Within DFT-LDA, BiSbSSe2 [P2/m] is found to have a unit cell volume (10 atoms) of 252.6 Å³.